## HfS2Se4Sn2 (P3m1)
vdW-DF2 results
conventional cell volume (9 atoms): 252.2 Å³

## Al3GaN2P2 (I4/mmm)
r²SCAN results
unit cell volume: 202.7 Å³
number of formula units Z: 2
volume per atom: 12.67 Å³